First-principles data

hexagonal MgRu$_6$P$_4$ (P$\bar{6}$m2, #187) was studied in r2SCAN meta-GGA, where its ħω_ph at 50% of cumulative ρ(77 K) equals 11 meV. tetragonal YbAu$_2$ (I4/mmm, #139) was studied in r2SCAN meta-GGA, where its absorptive part of the interband relative permittivity at 0.5 eV equals 48, its absorptive part of the interband relative permittivity at 0.75 eV equals 21, its absorptive part of the interband relative permittivity at 1 eV equals 18, its absorptive part of the interband relative permittivity at 1.25 eV equals 17, its absorptive part of the interband relative permittivity at 1.5 eV equals 21 and its absorptive part of the interband relative permittivity at 2 eV equals 15. K2NiF4-type Sr$_2$MnO$_4$(100) surface (terminated by Sr$_2$MnO$_4$ over Sr$_2$MnO$_4$, from the bulk band edges) was studied in r²SCAN+U, where its surface electron affinity (EA) equals 3.25 eV. pyrite CuS$_2$ was studied in r2SCAN meta-GGA, where its Cu 3d projected DOS at the Fermi level (states/eV per Cu atom) equals 0.46 and its S 3p projected DOS at the Fermi level (states/eV per S atom) equals 0.45. Within r²SCAN+rVV10, tetragonal Y$_5$PtTe$_4$ (I4/mmm, #139) is found to have an absorptive part of the interband relative permittivity at 0.5 eV of 48, an absorptive part of the interband relative permittivity at 0.75 eV of 24, an absorptive part of the interband relative permittivity at 1 eV of 14, an absorptive part of the interband relative permittivity at 1.25 eV of 9.0, an absorptive part of the interband relative permittivity at 1.5 eV of 6.3 and an absorptive part of the interband relative permittivity at 2 eV of 3.7. tetragonal Fe$_3$Pd$_{12}$Zn (P4/mmm, #123) was studied in r2SCAN meta-GGA, where its mean Bader basin volume V$_{Bader}$ of Fe equals 10.7 Å³, its mean Bader basin volume V$_{Bader}$ of Pd equals 15.6 Å³ and its mean Bader basin volume V$_{Bader}$ of Zn equals 11.3 Å³. cubic TiMnRhPt (F$\bar{4}$3m, #216) was studied in r2SCAN meta-GGA, where its ε$_1$ at 633 nm equals 6.3 and its Im(ε) at 633 nm equals 18. Within r²SCAN+rVV10, orthorhombic LaCrTe$_3$ (Pnma, #62) is found to have an average QTAIM charge of La of 1.71 e, an average QTAIM charge of Cr of 1.00 e and an average QTAIM charge of Te of -0.90 e. cubic CaMgNiH$_4$ (P2$_1$3, #198) was studied in r2SCAN meta-GGA, where its V/N equals 10.7 Å³ per atom. Within r2SCAN meta-GGA, hexagonal Zr$_5$Ge$_3$B (P6$_3$/mcm, #193) is found to have a reflectance at 450 nm of 49 %, a reflectance at 550 nm of 51 %, a reflectance at 633 nm of 47 % and a reflectance at 650 nm of 47 %. Within HSE06 with spin–orbit coupling, CB electrons in trigonal BaSn$_2$ (P$\bar{3}$m1, #164) is found to have a (PF/τ)_max (300 K, abs(S) ≥ 100 μV/K) of 13 ×10¹⁰ W/(m K² s). high-temperature La$_2$WO$_6$ was studied in r2SCAN meta-GGA, where its centre wavenumber of the strongest Raman band equals 813 cm-1, its percentage share of the strongest Raman line in the spectrum's area equals 9, its absolute Raman scattering efficiency of the strongest line equals 120 ×10⁻⁹ per cm per sr, its Raman scattering efficiency integrated over the whole spectrum equals 1300 ×10⁻⁹ per cm per sr and its mean ε$_∞$ equals 4.31. Within r²SCAN+rVV10 and r²SCAN, trigonal SrCa$_2$P$_2$ (P$\bar{3}$m1, #164) is found to have a Frohlich constant for electrons of 1.56, a polaron binding energy for electrons of 55 meV, a polaron effective mass m*$_p$ (electron) of 1.0 m0, a valence-band Fröhlich constant of 2.01, an E$_{bind}$ of the hole polaron of 71 meV and a polaron mass for holes of 1.8 m0. cubic Co$_3$InB (Pm$\bar{3}$m, #221) was studied in r2SCAN meta-GGA, where its largest magnetic moment from the spin density integrated over an atomic sphere equals 1.18 μ_B. trigonal Ba$_9$Ge$_3$N$_2$ (P$\bar{3}$m1, #164) was studied in r2SCAN meta-GGA, where its ω$_p$ equals 0.85 eV, its rms band velocity at the Fermi level equals 2.49 ×10⁵ m/s and its ρ$_0$ × λ equals 214 ×10⁻¹⁶ Ω m². tetragonal Rb$_3$TlCl$_4$ (I4/mmm, #139) (+3% (100) biaxial strain, out-of-plane dimension fixed) was studied in r²SCAN+SOC, where its strain energy equals 8.405 meV/atom and its average of the two in-plane principal stresses (tension taken as positive) equals 1.155 GPa.